Crystal & Space group & System & Method & Longest distance from Sc to its first shell of neighbours [Å] & Mean transverse strain [%] \\
\hline
BaSc2Te4O12 & P-1 & -1.2% uniaxial strain along [100] & r2SCAN & 2.207 & 0.572 \\